DFT results

Cr1 S4 Zn2 (space group P1, no. 1)
functional: rev-vdW-DF2
remark: not the ground state
unit cell volume: 295.1 Å³
number of formula units Z: 2
volume per atom: 21.08 Å³

TiTaRu2 (space group Fm-3m)
functional: PBE
cell volume (16 atoms): 244.9 Å³